{"formula": "rubidium copper oxide (RbCuO₂)", "sg": "#63", "xc": "PBEsol with ACBN0's U's", "average ACBN0 Hubbard U on the p orbitals of the most electronegative anion [eV]": 3.9}